According to r2SCAN+U, V₃Mg₄O₇ (I4/mmm) has a bulk modulus of 176 GPa.

At the r2SCAN level, Na₃K₂SiP₃ (Pnma) shows a bulk modulus of 26 GPa.

According to r2SCAN, ordered ScAs₀.₂₅P₀.₇₅ (Cmmm) has a bulk modulus of 100 GPa.

According to r2SCAN, In₆AgCa (Cmmm) has a bulk modulus of 44 GPa.